Calculated properties

When Mg<sub>5</sub>Si<sub>2</sub>Sr (Immm) is calculated with r²SCAN, the formation energy is -0.22 eV per atom.
When Ge<sub>2</sub>HfLaNi<sub>2</sub> (P-3m1) is calculated with PBEsol, the formation energy is -0.80 eV per atom.
When Ba<sub>2</sub>F<sub>2</sub>HgSe<sub>2</sub> (P-4m2) is calculated with PBEsol, the formation energy is -2.35 eV per atom.
When fluorite CdF<sub>2</sub> is calculated with r2SCAN+rVV10, the formation energy is -2.53 eV per atom. As measured, it has a formation enthalpy of -700.4 kJ/mol (298 K, fluorine bomb calorimetry).